formula; space group; theory; colour CIELAB (L*); colour CIELAB (a*); colour CIELAB (b*); colour CIELAB (C*)
Nb2Mn3Si; P63/mmc; r2SCAN meta-GGA; 81; 2; 2; 3
WMo3; Pm-3n; r2SCAN meta-GGA; 85; 1; 4; 4
La4GeSb2Te; P2/m; r2SCAN+rVV10; 65; 0.00; 0.00; 0.00
YMg2Au4Al; R-3m; r2SCAN meta-GGA; 85; 2; -1; 2